Simulation summary

We ran r2SCAN with HSE06 band edges on the point defect Sn_i in Ga4SnO7 (No. 31) (in the growth that favours it most) (remark: further charges may be stable) and found that its formation energy with Fermi level at valence band top (charge +2) is -2.45 eV, its formation energy with Fermi level at valence band top (charge +1) is 1.22 eV and its formation energy with Fermi level at valence band top (charge 0) is 3.04 eV.
We ran r²SCAN on La3AmZr4O14 (No. 166) and found that its electrons per atom (filled shells, La 5d) is 1.1, its band centre from the valence band top (filled shells, La 5d) is -4.17 eV, its electrons per atom (filled shells, La 4f) is 0.2, its band centre from the valence band top (filled shells, La 4f) is -3.13 eV, its electrons per atom (filled shells, Am 6d) is 1.0 and its band centre from the valence band top (filled shells, Am 6d) is -4.20 eV.
We ran LDA on Sn3P4 (No. 215) and found that its lowest optical phonon at the zone centre (negative if imaginary) is 79.31 cm⁻¹.
When CsSbCl6 (C2/c) is calculated with r2SCAN+rVV10, the gap slope with pressure is 38.0 meV/GPa, the calculated gap slope with log volume is -0.52 eV, the calculated least direct gap slope with log volume is -0.52 eV and the hydrostatic bulk modulus is 13.6 GPa.
When WMoSe4 (Ama2) is calculated with r2SCAN+rVV10, the barrier to sliding is 0.21 meV/Å² and the barrier to sliding, at the harder gap if there are two is 0.21 meV/Å².
We ran r²SCAN on Y2Ag2GeSi (P-6m2) and found that its interband ε2 (3 eV) is 8.7 and its interband ε2 (5 eV) is 9.5.
We ran BEEF-vdW on CoGaGe (Pnma) and found that its volume is 15 Å³/atom.
We ran r²SCAN on Nb2Fe5AlB2 (No. 127) and found that its field gradient Vzz (Nb) is -3.92 ×10²¹ V/m², its field gradient's asymmetry (Nb) is 0.50, its quadrupole coupling size (Nb) is 30.3 MHz, its highest NQR line (Nb) is 4.95 MHz, its field gradient Vzz (Al) is 0.44 ×10²¹ V/m² and its field gradient's asymmetry (Al) is 0.00.
We ran PBEsol on NiAs-type IrSn (No. 194) and found that its lowest optical phonon at the zone centre (negative if imaginary) is 104.4 cm⁻¹.
When Al2Ga2SbAs3 (No. 25) (+1.5% biaxial strain in the (001) plane) is calculated with PBEsol, the calculated smallest direct gap is 0.515 eV.
When Gd-155 Mossbauer data on BaGdCl5 (No. 15) is calculated with r2SCAN+rVV10, the isomer shift against a source in SmPd3 (Gd) is 0.61 mm/s, the quadrupole coupling (Gd) is 3.96 mm/s, the field gradient Vzz (Gd) is 9.01 ×10²¹ V/m² and the field gradient's asymmetry (Gd) is 0.88.
We ran HSE06 on HfZr2N4 (Pnma) and found that its calculated band gap is 2.0 eV.
We ran HSE06 on dinitrogen tetraoxide (No. 14) and found that its calculated band gap is 4.2 eV.
We ran r²SCAN on NiRh2Pt (No. 139) and found that its magnetic moment is 0.6 μB/atom.
When VCr2Si (No. 131) is calculated with r²SCAN, the volume is 12 Å³/atom.
When Nb3MoGa (Imma) is calculated with r²SCAN, the states at the Fermi level per eV per atom of its element (Nb 4d) is 0.63, the states at the Fermi level per eV per atom of its element (Mo 4d) is 0.48, the states at the Fermi level per eV per atom of its element (Ga 4s) is 0.014 and the states at the Fermi level per eV per atom of its element (Ga 4p) is 0.22.
We ran rev-vdW-DF2 on weberite-type La3TaO7 and found that its calculated band gap is 3.5 eV. In the lab, it shows a band gap of 4.6 eV (orthorhombic weberite).
When Sr2MnGe2O7 (No. 113) is calculated with r2SCAN+U and HSE06, the elastic constant (C11) is 122 GPa, the elastic constant (C12) is 73.3 GPa, the elastic constant (C13) is 51.6 GPa, the elastic constant (C33) is 130 GPa, the elastic constant (C44) is 25.3 GPa and the elastic constant (C66) is 40.2 GPa.
We ran HSE06 + spin-orbit coupling on electron carriers in SrIr2B2 (No. 70) and found that its highest power factor over relaxation time (600 K) is 0.018 ×10¹⁰ W/(m K² s) and its highest power factor over relaxation time (900 K) is 0.073 ×10¹⁰ W/(m K² s).
When NiOsO4 (No. 109) is calculated with r2SCAN+U (remark: not an altermagnet), the spin polarisation of a current along its best direction is 0.00 %, the largest altermagnetic splitting is 0.00 eV and the mean altermagnetic splitting is 0.000 eV.
We ran r2SCAN shifted to the HSE06 gap on Zn2GeSiAs4 (I-4) and found that its refractive index at 589 nm (across c) is 4.00 and its refractive index at 589 nm (along c) is 4.14.
When Zr on Hf's site next to interstitial O in HfO2 (Pca21) is calculated with HSE06 (remark: shallow levels aren't counted), the lowest stable charge is -2 e.
We ran PBEsol with the coupling to phonons on SnSbSe3 (No. 160) and found that its Sommerfeld coefficient γ is 13.76 mJ/(mol K²).
When MgPdCuAu (Pmmm) is calculated with r²SCAN, the shear modulus is 56.5 GPa, the Young's modulus is 148 GPa, the Poisson ratio is 0.31, the density is 10.9 g/cm³, the hydrostatic bulk modulus is 133 GPa and the universal anisotropy index is 0.62.